Calculated properties

We ran r²SCAN+rVV10 on trigonal hafnium molybdate [P-31c] and found that its unit-cell volume is 1001 Å³ and its number of atoms in the cell is 66. We ran MACE-MPA-0 (machine-learned potential) on Al2 Fe1 Rh3 [P4/mmm] and found that its volume of the unit cell (Z = 1) is 81.48 Å³. When Al2 As5 Ga2 In1 [Cm] is calculated with DFT-LDA, the volume of the conventional unit cell is 464.7 Å³, the number of formula units Z is 2 and the volume per atom is 23.24 Å³. We ran r²SCAN-L on Al3 N2 P1 [P3m1] and found that its volume of the conventional unit cell is 158.1 Å³ and its number of formula units Z is 2. When Ge1 Si2 [P6222] is calculated with r²SCAN+SOC, the cell volume (Z = 3) is 145.9 Å³. We ran MEAM (force field) on Co2 Fe5 Ni1 [P42/mmc] and found that its volume of the unit cell (16 atoms) is 185.6 Å³ and its volume per atom is 11.60 Å³. We ran rev-vdW-DF2 on Al1 Ta4 Te4 [Pbam] and found that its volume of the conventional unit cell is 939.6 Å³ and its number of formula units Z is 4. When Ti3ReNi2 [P4/mmm] is calculated with r²SCAN+rVV10, the unit-cell volume (Z = 1) is 83.07 Å³. When Fe1 Mg1 O2 [C2/m] is calculated with DFT (PBEsol) (remark: not the ground state), the volume of the conventional unit cell (Z = 2) is 75.66 Å³ and the volume per atom is 9.458 Å³. When Ca3NiAl3Si2 [P-62m] is calculated with MACE-MPA-0 (machine-learned potential), the volume of the conventional unit cell is 174.8 Å³, the number of formula units Z is 1 and the volume per atom is 19.43 Å³. We ran r2SCAN meta-GGA on Al2 Pd2 Sr1 [I4/mmm] and found that its cell volume is 205.7 Å³ and its number of formula units Z is 2. We ran r2SCAN meta-GGA on Ni1 Pd2 Rh2 [Cm] and found that its unit cell volume is 139.0 Å³ and its number of atoms in the cell is 10. When TmHf3B8 [P6/mmm] is calculated with r2SCAN meta-GGA, the cell volume (Z = 1) is 122.9 Å³. We ran vdW-DF-cx on uvarovite garnet Ca3Cr2Si3O12 and found that its volume of the conventional unit cell is 1725 Å³ and its number of atoms in the cell is 160. We ran DFT-LDA on ordered In0.5Al0.5P0.5Sb0.5 [R3m] and found that its conventional cell volume (hexagonal axes, 12 atoms) is 317.0 Å³ and its volume per atom is 26.42 Å³. We ran r²SCAN+rVV10 on Ga1 I6 Re1 [P21/m] and found that its unit cell volume (Z = 6) is 2048 Å³.